First-principles data

formula  space group  method  volume of the conventional unit cell [Å³]  number of formula units Z
CaFeSi  P4/nmm  PBE  112.5  2